Simulation summary

formula & symmetry & functional & result \\
\hline
trigonal IrRu & P$\bar{3}$m1, #164 & MS-PBEl & volume of the conventional unit cell (Z = 4) 109.7 Å³ \\
rhombohedral bismuth selenide & R$\bar{3}$m, #166 & optB88-vdW & volume of the conventional unit cell (hexagonal axes, Z = 3) 455.6 Å³; volume per atom 30.37 Å³ \\